- TlBa2Cu2AmO7 (space group Pmm2): r2SCAN+U average Bader volume of Tl 19.6 Å³, average Bader volume of Ba 22.3 Å³, average Bader volume of Cu 10.1 Å³, average Bader volume of Am 15.9 Å³, average Bader volume of O 13.0 Å³
- Sc2Co4GaGe3 (space group P-4m2): r2SCAN average Bader volume of Sc 11.3 Å³, average Bader volume of Co 14.4 Å³, average Bader volume of Ga 14.2 Å³, average Bader volume of Ge 17.0 Å³
- CaMg4Zn (space group Pmma): r2SCAN average Bader volume of Ca 17.5 Å³, average Bader volume of Mg 18.4 Å³, average Bader volume of Zn 53.1 Å³
- Tm3Fe2Ge3 (space group Cmcm): r2SCAN average Bader volume of Tm 16.3 Å³, average Bader volume of Fe 16.0 Å³, average Bader volume of Ge 23.3 Å³
- ThPb (space group I41/amd): r2SCAN average Bader volume of Th 28.0 Å³, average Bader volume of Pb 33.6 Å³
- TlEuMnS3 (space group P21/m): r2SCAN average Bader volume of Tl 30.8 Å³, average Bader volume of Eu 19.2 Å³, average Bader volume of Mn 11.1 Å³, average Bader volume of S 27.4 Å³
- NaPbCl3 (space group Cmcm): r2SCAN+rVV10 average Bader volume of Na 10.1 Å³, average Bader volume of Pb 23.7 Å³, average Bader volume of Cl 33.1 Å³
- ZrTi2Ni2Pd2As4 (space group Pm): r2SCAN average Bader volume of Zr 13.5 Å³, average Bader volume of Ti 10.5 Å³, average Bader volume of Ni 13.3 Å³, average Bader volume of Pd 17.5 Å³, average Bader volume of As 20.4 Å³
- BaPtSi2 (space group Cmcm): r2SCAN average Bader volume of Ba 24.2 Å³, average Bader volume of Pt 25.2 Å³, average Bader volume of Si 18.9 Å³
- Y2NiRhB2N2 (space group P-4m2): r2SCAN average Bader volume of Y 13.1 Å³, average Bader volume of Ni 11.7 Å³, average Bader volume of Rh 16.1 Å³, average Bader volume of B 6.1 Å³, average Bader volume of N 14.7 Å³
- TbCoSi (space group Pnma): r2SCAN average Bader volume of Tb 16.2 Å³, average Bader volume of Co 15.1 Å³, average Bader volume of Si 18.7 Å³
- CaAs2S4 (space group P1): r2SCAN+rVV10 average Bader volume of Ca 13.9 Å³, average Bader volume of As 18.7 Å³, average Bader volume of S 28.3 Å³